Computed values

Hg2GaAlO4 (mercury gallium aluminum oxide) (space group P-3m1, trigonal) by PBEsol → volume of the unit cell 100.7 Å³, number of atoms in the cell 8
K2UO4 (space group I4/mmm) by r2SCAN+rVV10 → volume of the unit cell (14 atoms) 245.0 Å³, volume per atom 17.50 Å³